{"formula": "AsCu3", "sg": "Pm-3m", "xc": "WC", "unit cell volume [Å³]": 50.76, "number of formula units Z": 1}
{"formula": "HoScO3", "sg": "Pnma", "xc": "HSE06", "unit cell volume (Z = 4) [Å³]": 241.8, "volume per atom [Å³]": 12.09}
{"formula": "monoclinic TiSi5N8", "sg": "Pm", "xc": "HSE06", "unit cell volume (14 atoms) [Å³]": 152.7}
{"formula": "orthorhombic La3NiPbO8", "sg": "Cmcm", "xc": "PBE+U", "unit cell volume [Å³]": 809.6, "number of formula units Z": 4}
{"formula": "monoclinic SnSbTe3", "sg": "P21/m", "xc": "rVV10", "unit cell volume [Å³]": 340.2, "number of formula units Z": 2}
{"formula": "tetragonal ordered Sr0.5Ca0.5Zr0.5Ti0.5O3", "sg": "I-4", "xc": "LDA", "unit cell volume (20 atoms) [Å³]": 241.0}
{"formula": "Cu2BeSiS4", "sg": "Pmn21", "xc": "PBE", "unit cell volume [Å³]": 270.7, "number of formula units Z": 2}
{"formula": "wurtzite Si0.5Ge0.5", "xc": "PW91", "unit cell volume (4 atoms) [Å³]": 88.08}
{"formula": "monoclinic InGaBAs3", "sg": "Cm", "xc": "r2SCAN", "unit cell volume [Å³]": 252.0, "number of atoms in the cell": 12, "volume per atom [Å³]": 21.00}
{"formula": "m-LaVO4", "xc": "r²SCAN0", "unit cell volume (Z = 4) [Å³]": 329.8}
{"formula": "orthorhombic Ba2GeO4", "sg": "Ama2", "xc": "vdW-DF-cx", "unit cell volume (Z = 4) [Å³]": 496.3}
{"formula": "tetragonal NaGaSe2", "sg": "I4/mcm", "xc": "r²SCAN+rVV10", "unit cell volume (16 atoms) [Å³]": 361.4}
{"formula": "Sc2Bi", "sg": "P4/nmm", "xc": "r2SCAN", "unit cell volume (Z = 2) [Å³]": 147.4, "volume per atom [Å³]": 24.56}
{"formula": "triclinic KNbI5Cl", "sg": "P1", "xc": "PBEsol", "unit cell volume (8 atoms) [Å³]": 310.6}
{"formula": "trigonal Cs3Bi2I6Cl3", "sg": "P-3m1", "xc": "HSE06+D3", "unit cell volume [Å³]": 566.3, "number of atoms in the cell": 14}
{"formula": "tetragonal Sc2HfAlC", "sg": "P4/mmm", "xc": "MS1", "unit cell volume (Z = 1) [Å³]": 90.37, "volume per atom [Å³]": 18.07}
{"formula": "trigonal ordered Hg0.25Zn0.75S0.5Te0.5", "sg": "P3m1", "xc": "MACE-MPA-0 (machine-learned potential)", "unit cell volume [Å³]": 211.1, "number of atoms in the cell": 8, "volume per atom [Å³]": 26.38}
{"formula": "trigonal Mn2GeBr6", "sg": "P-31m", "xc": "r²SCAN+rVV10", "unit cell volume (9 atoms) [Å³]": 247.5, "volume per atom [Å³]": 27.50}
{"formula": "monoclinic Zr4AuIn", "sg": "P2/m", "xc": "MACE-MPA-0 (machine-learned potential)", "unit cell volume [Å³]": 131.2, "number of formula units Z": 1}
{"formula": "NbCuCo4", "sg": "F-43m", "xc": "PBEsol", "unit cell volume [Å³]": 277.5, "number of formula units Z": 4}
{"formula": "Y2ScGaN4", "sg": "I-4m2", "xc": "PBEsol", "unit cell volume (16 atoms) [Å³]": 200.4}
{"formula": "hexagonal In3CuAl3Ge2", "sg": "P-62m", "xc": "MACE-MPA-0 (machine-learned potential)", "unit cell volume [Å³]": 181.2, "number of formula units Z": 1, "volume per atom [Å³]": 20.13}
{"formula": "rhombohedral ordered In0.5Ga0.5Te0.25S0.75", "sg": "R3m", "xc": "PBE+D3(BJ)", "unit cell volume (hexagonal axes, 24 atoms) [Å³]": 616.9}
{"formula": "orthorhombic BaCaSnAsP", "sg": "Cmc21", "xc": "PBEsol", "unit cell volume (Z = 4) [Å³]": 568.8}
{"formula": "SrGa2GeSiO8", "sg": "P-1", "xc": "r2SCAN", "unit cell volume [Å³]": 755.6, "number of formula units Z": 4}
{"formula": "tetragonal BaMg4Si2", "sg": "P42/mnm", "xc": "PBE", "unit cell volume (14 atoms) [Å³]": 334.2, "volume per atom [Å³]": 23.87}
{"formula": "tetragonal Cs3NaS2", "sg": "P-4m2", "xc": "BEEF-vdW", "unit cell volume [Å³]": 256.2, "number of formula units Z": 1, "volume per atom [Å³]": 42.71}
{"formula": "tetragonal BaPd2P2", "sg": "P4/mmm", "xc": "r2SCAN", "unit cell volume (5 atoms) [Å³]": 104.7}
{"formula": "orthorhombic Ga3As2N", "sg": "Cmc21", "xc": "LDA", "unit cell volume [Å³]": 427.5, "number of atoms in the cell": 24}
{"formula": "monoclinic PrZrCl7", "sg": "P21/c", "xc": "r²SCAN+rVV10", "unit cell volume (Z = 4) [Å³]": 1076, "volume per atom [Å³]": 29.90}
{"formula": "Mn2ZnS3", "sg": "C2/c", "xc": "PET-OMat-S (machine-learned potential)", "remark": "not the ground state", "unit cell volume [Å³]": 412.2, "number of atoms in the cell": 24}
{"formula": "rhombohedral K4NaAt5", "sg": "R-3m", "xc": "HSE06", "unit cell volume (hexagonal axes) [Å³]": 1398, "number of formula units Z": 3}